DFT results

[r2SCAN] Sc4SiS3 (space group I4/mmm): mean Bader basin volume (Sc) = 10.9 Å³, mean Bader basin volume (Si) = 28.4 Å³, mean Bader basin volume (S) = 25.1 Å³